Computed values

DFT (r2SCAN) gives the 155Gd Mössbauer spectrum of KGdP2O7·2H2O (space group P21/c) an isomer shift against a source in SmPd3 (Gd) of 0.56 mm/s, a quadrupole coupling (Gd) of 3.30 mm/s, a field gradient Vzz (Gd) of 7.49 ×10²¹ V/m² and a field gradient's asymmetry (Gd) of 0.33.
DFT (r2SCAN) gives the 155Gd Mössbauer parameters of GdIr$_2$B$_2$ (space group Fddd) an isomer shift against a source in SmPd3 (Gd) of 0.50 mm/s, a quadrupole coupling (Gd) of 7.70 mm/s, a field gradient Vzz (Gd) of 17.5 ×10²¹ V/m² and a field gradient's asymmetry (Gd) of 0.08.
r²SCAN+rVV10 predicts that the 155Gd Mössbauer spectrum of KGdCl4 (space group P-1) has an isomer shift against a source in SmPd3 (Gd) of 0.57 mm/s, a quadrupole coupling (Gd) of -4.32 mm/s, a field gradient Vzz (Gd) of -9.81 ×10²¹ V/m² and a field gradient's asymmetry (Gd) of 0.79.
r²SCAN+rVV10 predicts that the 155Gd Mössbauer spectrum of GdO(NO3) (space group Aem2) has an isomer shift against a source in SmPd3 (Gd) of 0.55 mm/s, a quadrupole coupling (Gd) of 4.43 mm/s, a field gradient Vzz (Gd) of 10.1 ×10²¹ V/m² and a field gradient's asymmetry (Gd) of 0.16.